Simulation summary

Q: What does r2SCAN give for CsCu2Se2 [I4/mmm]?
A: The λ_dip (reflectance) is 490 nm and the reflectivity at the dip wavelength is 9 %.

Task: estimate the r2SCAN result for La2Rh3PtSi4 [P-4m2].
Answer: nearest-neighbour Rh–Si distance 2.44 angstrom, nearest-neighbour Pt–Si distance 2.48 angstrom and nearest-neighbour La–Rh distance 3.18 angstrom

Q: What does PBEsol+DMFT give for Mn5In [Cmmm] (+1% uniaxial strain along [010])?
A: The largest persistent d-electron local moment in the paramagnet is 3.190 Bohr magnetons and the highest instantaneous on-site magnetic moment of the d electrons is 3.416 Bohr magnetons.

Q: What does r2SCAN give for As2 Li1 O7 Sc1 [C2, no. 5]?
A: The r2SCAN band gap without spin-orbit coupling is 4.65 eV.

Task: estimate the r2SCAN+U result for BiNiSc2O6 [R3].
Answer: bismuth electric field gradient (Vzz) 7.97 ×10²¹ V/m², asymmetry parameter of the electric field gradient at Bi 0.00, modulus of the bismuth nuclear quadrupole coupling e²Qq/h 81.4 MHz, maximum bismuth nuclear quadrupole resonance (NQR) frequency 13.6 MHz, nickel electric field gradient (Vzz) 0.38 ×10²¹ V/m² and asymmetry parameter of the electric field gradient at Ni 0.00

Task: estimate the PET-OMAD-S (machine-learned potential) result for ordered Cd0.2Hg0.2Zn0.6S [Imm2, no. 44].
Answer: frequency of the lowest Γ-point optical mode (negative values denote imaginary frequencies) 31.65 cm⁻¹, lattice thermal conductivity at 300 K, averaged over x, y and z 3.749 W/m·K and mean phonon thermal conductivity κph at 300 K, excluding phonon-isotope scattering 3.891 W/m·K

Q: What does r2SCAN give for Ca1 In3 Sc2 [P4/mmm, no. 123]?
A: The ε″ (interband, 3 eV) is 12 and the ε″ (interband, 5 eV) is 8.5.

Q: What does r2SCAN give for hexagonal perovskite RbMgH3 [P63/mmc]?
A: The rms thermal displacement of Rb atoms parallel to c at 298 K is 0.120 angstrom, the u_rms,⊥c(Rb, 298 K) is 0.113 angstrom, the rms thermal displacement of Mg atoms parallel to c at 298 K is 0.095 angstrom, the u_rms,⊥c(Mg, 298 K) is 0.101 angstrom, the rms thermal displacement of H atoms parallel to c at 298 K is 0.161 angstrom and the u_rms,⊥c(H, 298 K) is 0.163 angstrom.